First-principles data

At the Boltzmann equation in r²SCAN+rVV10 level, AuCd2InTe4 (I-42m) (temperature: 300) shows an average frequency-normalised phonon linewidth at 300 K (Boltzmann transport, r2SCAN) of 8.68 %.

At the Boltzmann equation in r²SCAN+rVV10 level, InScSe2 (R-3m) (temperature: 300) shows an average frequency-normalised phonon linewidth at 300 K (Boltzmann transport, r2SCAN) of 18.50 %.

At the Boltzmann equation in r²SCAN level, tetragonal thallium indium ditelluride shows an average frequency-normalised phonon linewidth at 300 K (Boltzmann transport, r2SCAN) of 13.79 %.

At the Boltzmann equation in r²SCAN level, Hf2Ni4Si4Zr (Immm) (temperature: 300) shows an average frequency-normalised phonon linewidth at 300 K (Boltzmann transport, r2SCAN) of 0.61 % and a coherence fraction κC/(κP + κC) at 300 K from r2SCAN BTE calculations of 1.13 %.

According to Boltzmann equation in r²SCAN+rVV10, Tl2SiSe3 (P-1) has an average frequency-normalised phonon linewidth at 300 K (Boltzmann transport, r2SCAN) of 8.53 %.

According to Boltzmann equation in r²SCAN+rVV10, hexagonal GST124 (R-3m) (temperature: 300) has an average frequency-normalised phonon linewidth at 300 K (Boltzmann transport, r2SCAN) of 8.30 %.

At the Boltzmann equation in r²SCAN+rVV10 level, KCaAg2Te4 (I4mm) shows an average frequency-normalised phonon linewidth at 300 K (Boltzmann transport, r2SCAN) of 16.70 %.

According to Boltzmann equation in r²SCAN, Cs2GeHg (Cmcm) (temperature: 300) has an average frequency-normalised phonon linewidth at 300 K (Boltzmann transport, r2SCAN) of 5.90 %.